Calculated properties

Formula, Symmetry, Theory, Result
Hf3O4F4, Cmmm, PBE0, cell volume 299.2 Å³; number of atoms in the cell 22; volume per atom 13.60 Å³
monoclinic Ba₇PtAu₄, Cm, DFT-r2SCAN, cell volume (Z = 2) 950.2 Å³
monoclinic BiP, C2/m, r2SCAN+rVV10, cell volume (8 atoms) 231.0 Å³
monoclinic NiCr₂S₄, C2/m, DFT-PBEsol, cell volume 202.7 Å³; number of formula units Z 2; volume per atom 14.48 Å³
tetragonal SnPtO₄, I4₁md, DFT-r2SCAN, cell volume 275.7 Å³; number of atoms in the cell 24
monoclinic Fr₆H₂BrF₃, Cm, PET-MAD-S 1.6 (machine-learned potential), cell volume 799.3 Å³; number of formula units Z 2
monoclinic Hf₃SiSe₈, C2/m, DFT-PBEsol, cell volume (24 atoms) 558.8 Å³
orthorhombic SrCaAsI, Pmm2, DFT-r2SCAN, cell volume 178.7 Å³; number of atoms in the cell 4
tetragonal Be₃PdTe₄, P4̄m2, r2SCAN+rVV10, cell volume 373.6 Å³; number of atoms in the cell 16; volume per atom 23.35 Å³
hexagonal Zr₂FeP₂, P6₃/mmc, DFT-r2SCAN, cell volume 162.3 Å³; number of atoms in the cell 10
monoclinic AlHAsO₄(OH), Cm, r2SCAN+rVV10, cell volume 153.0 Å³; number of atoms in the cell 18
orthorhombic MgAl₃, Fmmm, DFT-r2SCAN, cell volume (Z = 4) 277.4 Å³
HfTiSi, P-62m, r2SCAN+rVV10, cell volume (Z = 3) 152.9 Å³
trigonal Al₃PAsSb, P3m1, PET-OMAD-S (machine-learned potential), cell volume 143.5 Å³; number of formula units Z 1
orthorhombic Na₂HgS₂, Pbca, DFT-r2SCAN, cell volume (Z = 8) 990.0 Å³
rhombohedral CdGa₂AsPO₇, R3, DFT-r2SCAN, "cell volume (hexagonal axes, 36 atoms) 526.2 Å³"